Simulation summary

Compound & Symmetry & Theory & Remark & Result \\
\hline
Zr6C2N & P-31m, #162 & r2SCAN & - & density 6.33 g/cm³ \\
Nb3BiLi12O16 & R3m, #160 & r2SCAN & - & density 4.52 g/cm³; energy above competing phases 7 meV/atom; cohesive energy 5.07 eV/atom \\
UV2O6 & P-31m & r2SCAN+U & - & density 7.04 g/cm³ \\
In2Ag3Mn & P-3m1, #164 & r2SCAN & - & density 8.99 g/cm³; energy above competing phases 63 meV/atom; cohesive energy 2.76 eV/atom; states at Fermi level 0.35 per eV per atom \\
non-crystalline AlHfON (20.9 at.% Al, 16.4 at.% Hf, 59.5 at.% O and 3.1 at.% N) & - & r2SCAN+rVV10 & a learned potential made the glass & density 6.49 g/cm³ \\
Nb4Au2N3 & R-3m, #166 & r2SCAN & - & density 11.37 g/cm³; energy above competing phases 51 meV/atom; cohesive energy 6.11 eV/atom; states at Fermi level 0.24 per eV per atom \\
Zn2FeZr3 & P4/mmm, #123 & r2SCAN & - & density 7.16 g/cm³ \\
GaFeMn4 & Amm2, #38 & r2SCAN & - & density 7.12 g/cm³; energy above competing phases 55 meV/atom; cohesive energy 3.46 eV/atom; states at Fermi level 0.55 per eV per atom \\
GaV8 & I4/mmm, #139 & r2SCAN & - & density 6.50 g/cm³; energy above competing phases 34 meV/atom; cohesive energy 4.56 eV/atom; states at Fermi level 0.98 per eV per atom \\
Fe3CuO6 & Ia-3, #206 & r2SCAN+U & - & density 5.29 g/cm³; energy above competing phases 68 meV/atom \\
ZnPd5As & P4/mmm, #123 & r2SCAN & - & density 10.37 g/cm³; mean distance to the nearest neighbour 2.567 Å; lattice constant a 3.959 Å; lattice constant c 6.866 Å; mean distance from the As site to its 8 nearest neighbours 2.491 Å \\
Be3SiB2 & R-3m & r2SCAN & - & density 2.33 g/cm³; energy above competing phases 72 meV/atom; cohesive energy 4.73 eV/atom; states at Fermi level 0.17 per eV per atom \\
PdAsS & P2_13, #198 & r2SCAN & - & density 6.58 g/cm³; energy above competing phases -52 meV/atom; cohesive energy 3.71 eV/atom; states at Fermi level 0.48 per eV per atom \\
Pt4Y3Ba & Pmmn, #59 & r2SCAN & - & density 10.21 g/cm³; energy above competing phases 43 meV/atom; cohesive energy 5.83 eV/atom; states at Fermi level 0.58 per eV per atom \\
SnBaN & P4_2/mmc, #131 & r2SCAN & - & density 6.026 g/cm³; mean distance to the nearest neighbour 2.430 Å; lattice constant a 4.362 Å; lattice constant c 7.822 Å; mean distance from the Sn site to its 2 nearest neighbours 2.181 Å \\
In3Hf4C2 & P-6m2, #187 & r2SCAN & - & density 10.73 g/cm³; energy above competing phases 19 meV/atom; cohesive energy 6.03 eV/atom; states at Fermi level 0.30 per eV per atom \\